Simulation summary

[PET-OMat-S (machine-learned potential)] enargite-type copper thiophosphate: unit cell volume = 279.5 Å³, number of formula units Z = 2
[r2SCAN meta-GGA] orthorhombic titanium diphosphide (space group Pnma): conventional cell volume = 170.6 Å³, number of atoms in the cell = 12
[B3LYP] trigonal Zn4HgCdSe6 (space group P3m1): cell volume = 316.6 Å³, number of atoms in the cell = 12
[rev-vdW-DF2] rhombohedral Sn5SiC4 (space group R3m): cell volume (hexagonal axes) = 518.8 Å³, number of formula units Z = 3